Calculated properties

Ta₂Ca₃O₈ (Cmce) was studied in DFT (r2SCAN), where its dE_g/dP equals 39.3 meV/GPa, its calculated band-gap deformation potential dE_g/d ln V equals -3.39 eV, its calculated rate of change of the minimum vertical gap with the natural logarithm of volume equals -3.39 eV and its bulk modulus equals 86.4 GPa. BiKF₆ (P4₂/mcm) was studied in DFT (r2SCAN), where its dE_g/dP equals 6.4 meV/GPa, its calculated band-gap deformation potential dE_g/d ln V equals -0.13 eV, its calculated rate of change of the minimum vertical gap with the natural logarithm of volume equals -0.13 eV and its bulk modulus equals 20.4 GPa. SrZrAs₂O₈ (P-3m1) was studied in DFT (r2SCAN), where its dE_g/dP equals 45.6 meV/GPa, its calculated band-gap deformation potential dE_g/d ln V equals -3.23 eV, its calculated rate of change of the minimum vertical gap with the natural logarithm of volume equals -2.70 eV and its bulk modulus equals 70.8 GPa. Within r2SCAN+U, Ni₂CaTeO₆ (R3) is found to have a dE_g/dP of 20.5 meV/GPa, a calculated band-gap deformation potential dE_g/d ln V of -3.13 eV, a calculated rate of change of the minimum vertical gap with the natural logarithm of volume of -2.92 eV, a logarithmic volume derivative of the magnetic moment of 0.08 and a bulk modulus of 153 GPa. Within DFT (r2SCAN), AgInS₂O₈ (R-3) is found to have a dE_g/dP of 25.1 meV/GPa, a calculated band-gap deformation potential dE_g/d ln V of -1.02 eV, a calculated rate of change of the minimum vertical gap with the natural logarithm of volume of -1.02 eV and a bulk modulus of 40.7 GPa. Within r2SCAN+rVV10, NbTeI₃ (P2/c) is found to have a dE_g/dP of -63.1 meV/GPa, a calculated band-gap deformation potential dE_g/d ln V of 1.00 eV, a calculated rate of change of the minimum vertical gap with the natural logarithm of volume of 0.94 eV and a bulk modulus of 15.8 GPa. Within DFT (r2SCAN), PbK₂F₄ (Pbam) is found to have a dE_g/dP of 3.9 meV/GPa, a calculated band-gap deformation potential dE_g/d ln V of -0.12 eV, a calculated rate of change of the minimum vertical gap with the natural logarithm of volume of -0.60 eV and a bulk modulus of 30.1 GPa. aktashite (Hg₃Cu₆As₄S₁₂) was studied in DFT (r2SCAN), where its dE_g/dP equals 54.5 meV/GPa, its calculated band-gap deformation potential dE_g/d ln V equals -3.33 eV, its calculated rate of change of the minimum vertical gap with the natural logarithm of volume equals -3.33 eV and its bulk modulus equals 61.1 GPa. Within r2SCAN+rVV10, InSb₃F₁₈ (P-3c1) is found to have a dE_g/dP of 11.0 meV/GPa, a calculated band-gap deformation potential dE_g/d ln V of -0.26 eV and a bulk modulus of 23.8 GPa. MnCaSrTe₃ (Cmcm) was studied in r2SCAN+rVV10, where its dE_g/dP equals -73.5 meV/GPa, its calculated band-gap deformation potential dE_g/d ln V equals 2.22 eV, its calculated rate of change of the minimum vertical gap with the natural logarithm of volume equals 2.30 eV, its logarithmic volume derivative of the magnetic moment equals 0.07 and its bulk modulus equals 30.2 GPa. AgSrTeF (P4/nmm) was studied in DFT (r2SCAN), where its dE_g/dP equals 65.2 meV/GPa, its calculated band-gap deformation potential dE_g/d ln V equals -3.31 eV, its calculated rate of change of the minimum vertical gap with the natural logarithm of volume equals -3.31 eV and its bulk modulus equals 50.8 GPa. C₁₂H₁₈Au₂CuN₆ (P2₁) was studied in r2SCAN+rVV10, where its dE_g/dP equals -15.8 meV/GPa, its calculated band-gap deformation potential dE_g/d ln V equals 0.17 eV, its calculated rate of change of the minimum vertical gap with the natural logarithm of volume equals 0.13 eV and its bulk modulus equals 10.8 GPa. GaInCu₂Te₄ (I-42m) was studied in r2SCAN+rVV10, where its dE_g/dP equals 34.5 meV/GPa, its calculated band-gap deformation potential dE_g/d ln V equals -1.90 eV, its calculated rate of change of the minimum vertical gap with the natural logarithm of volume equals -3.38 eV and its bulk modulus equals 55.1 GPa. Within r2SCAN+U, FeH2P3O10 (P21/c) is found to have a dE_g/dP of 15.6 meV/GPa, a calculated band-gap deformation potential dE_g/d ln V of -0.49 eV, a calculated rate of change of the minimum vertical gap with the natural logarithm of volume of -0.50 eV, a logarithmic volume derivative of the magnetic moment of 0.00 and a bulk modulus of 31.5 GPa. Within DFT (r2SCAN), Nb₄CaO₁₁ (P6₃22) is found to have a dE_g/dP of 16.9 meV/GPa, a calculated band-gap deformation potential dE_g/d ln V of -2.97 eV, a calculated rate of change of the minimum vertical gap with the natural logarithm of volume of -3.10 eV and a bulk modulus of 176 GPa. AuF₂ (Cmce) was studied in r2SCAN+rVV10, where its dE_g/dP equals 9.8 meV/GPa, its calculated band-gap deformation potential dE_g/d ln V equals -0.44 eV, its calculated rate of change of the minimum vertical gap with the natural logarithm of volume equals -0.18 eV, its logarithmic volume derivative of the magnetic moment equals -0.12 and its bulk modulus equals 44.9 GPa. Bi₂YO₄F (P4/mmm) was studied in DFT (r2SCAN), where its dE_g/dP equals -11.2 meV/GPa, its calculated band-gap deformation potential dE_g/d ln V equals 1.03 eV, its calculated rate of change of the minimum vertical gap with the natural logarithm of volume equals 0.27 eV and its bulk modulus equals 92.2 GPa. Hf₃GeO₈ (I-42m) was studied in DFT (r2SCAN), where its dE_g/dP equals 7.0 meV/GPa, its calculated band-gap deformation potential dE_g/d ln V equals -1.59 eV, its calculated rate of change of the minimum vertical gap with the natural logarithm of volume equals -3.27 eV and its bulk modulus equals 227 GPa. Within DFT (r2SCAN), La₂H₃P₃O₉ (Pnma) is found to have a dE_g/dP of 66.4 meV/GPa, a calculated band-gap deformation potential dE_g/d ln V of -4.36 eV, a calculated rate of change of the minimum vertical gap with the natural logarithm of volume of -4.48 eV and a bulk modulus of 65.7 GPa.